Crystal; Space group; Case; Functional; Largest on-site spin moment [μ_B]
FrCoF₆; R-3, no. 148; cell parameters taken from FrRhF₆; r2SCAN; 1.474